[DFT-r2SCAN] Mg3CdSSeTe2 (space group Cm): shortest Mg nearest-neighbour distance = 2.480 Å, maximum distance from Mg to its first-shell neighbors = 2.766 Å